compound & symmetry & method & remark & result \\
\hline
Ni6Ir & R-3 & DFT (r2SCAN) & - & volume of the conventional unit cell (hexagonal axes, 21 atoms) 234.6 Å³ \\
zinc-blende Sn0.5Ge0.5 & - & r2SCAN+rVV10 & - & volume of the conventional unit cell 227.1 Å³; number of atoms in the cell 8 \\
Ca2Ni2Zn & Immm & r2SCAN+rVV10 & - & volume of the conventional unit cell 186.5 Å³; number of atoms in the cell 10; volume per atom 18.65 Å³ \\
Mn2InC2 & Cmmm & DFT (r2SCAN) & not the ground state; doubtful & volume of the conventional unit cell (10 atoms) 123.6 Å³ \\
AgCd2GaSe4 & I-42m & DFT (r2SCAN) & - & volume of the conventional unit cell 429.4 Å³; number of atoms in the cell 16; volume per atom 26.84 Å³ \\
K2CaMgAs2 & P-4m2, No. 115 & r2SCAN+rVV10 & - & volume of the conventional unit cell (6 atoms) 176.6 Å³ \\
chalcopyrite ZnSnN2 & I-42d & B1WC & - & volume of the conventional unit cell (Z = 4) 211.8 Å³; volume per atom 13.24 Å³ \\
ordered NaMg1.2Zn0.8AlS4 & I-4, No. 82 & DFT (r2SCAN) & - & volume of the conventional unit cell 1762 Å³; number of atoms in the cell 80 \\
TiPdNiGa & F-43m & DFT (r2SCAN) & - & volume of the conventional unit cell (16 atoms) 220.7 Å³ \\
Ag6BrF7 & R3, No. 146 & DFT (r2SCAN) & - & volume of the conventional unit cell (hexagonal axes) 667.4 Å³; number of formula units Z 3; volume per atom 15.89 Å³ \\
K2CuCrF6 & Fm-3m, No. 225 & hybrid DFT (HSE06) & - & volume of the conventional unit cell 566.4 Å³; number of formula units Z 4 \\
Ce3NdPm2N6 & C2/m, No. 12 & DFT (r2SCAN) & - & volume of the conventional unit cell 395.0 Å³; number of atoms in the cell 24; volume per atom 16.46 Å³ \\
CuP2O6 (copper metaphosphate) & C2/c, No. 15 & DFT (r2SCAN) & - & volume of the conventional unit cell (Z = 8) 881.3 Å³; volume per atom 12.24 Å³ \\
WIr3 & Pm-3m, No. 221 & HISS & - & volume of the conventional unit cell (4 atoms) 56.59 Å³; volume per atom 14.15 Å³ \\
VGe2 (vanadium digermanide) & I4/mmm, No. 139 & HISS & - & volume of the conventional unit cell (Z = 2) 83.81 Å³ \\
stannite-type CZTSe & - & DFT-PBE & - & volume of the conventional unit cell 383.7 Å³; number of formula units Z 2 \\
columbite-type nickel niobate & - & r2SCAN+D3 & - & volume of the conventional unit cell (Z = 4) 396.7 Å³ \\
Ga4Al4Te3SeS4 & P3m1 & PET-OMat-S+D3(BJ) (machine-learned potential) & - & volume of the conventional unit cell 396.4 Å³; number of formula units Z 1 \\
MgSn5 & P-62m, No. 189 & DFT (LDA) & - & volume of the conventional unit cell (Z = 1) 148.9 Å³; volume per atom 24.82 Å³ \\
ZnCrO4 (zinc chromate) & P2/c, No. 13 & DFT-PBEsol & - & volume of the conventional unit cell 118.3 Å³; number of atoms in the cell 12 \\
Sb2SnTeSe4 & P1, No. 1 & DFT-PBEsol & - & volume of the conventional unit cell (Z = 1) 261.6 Å³ \\
Cd3Zn2S5 & R3m, No. 160 & DFT-PBE & - & volume of the conventional unit cell (hexagonal axes) 709.5 Å³; number of formula units Z 3 \\
Ag4Sn & C2/m, No. 12 & DFT-PBEsol & - & volume of the conventional unit cell 178.2 Å³; number of formula units Z 2 \\
ZrAgPdAl & F-43m & r2SCAN+SOC & - & volume of the conventional unit cell 275.2 Å³; number of formula units Z 4 \\